DFT results

When Ga2BaGeS6 (trigonal, R3) is measured, the band gap is 3.26 eV and the density is 3.89 g/cm³ (calculated from lattice parameters, X-ray).
Task: estimate the HSE06 result for Ga2BaGeS6 (space group P1, No. 1).
Answer: calculated smallest valence-to-conduction band separation at the same k-point 3.93 eV, calculated Eg (with SOC) 3.89 eV, theoretical density 3.76 g/cm^3 and energy above the lowest-energy combination of other phases 9 meV/atom

Q: What does r2SCAN give for Zn3Pt12Ni (space group P4/mmm, No. 123)?
A: The DOS at EF with SOC is 0.93 per eV per atom and the atomization energy per atom with SOC is 4.70 eV atom⁻¹.